compound; space group; theory; result
La2IrGe2; C2/m; DFT-r2SCAN; "unit cell volume 479.0 Å³; number of atoms in the cell 20; volume per atom 23.95 Å³"
Ge4Se2STe; Cmmm; B3LYP; "unit cell volume 390.0 Å³; number of formula units Z 2; volume per atom 24.38 Å³"